First-principles data

Calculations on B2 YCu with r²SCAN yield a cell volume V (Z = 1) of 41.65 Å³.